First-principles data

Crystal; Space group; Functional; Remark; Energy relative to the composition-weighted average of RbClF and KClF in their I4/mmm forms [meV per atom]
orthorhombic ordered K0.5Rb0.5ClF; Cmcm, orthorhombic; LDA; doubtful: it includes the strain energy of another functional's geometry; 6.244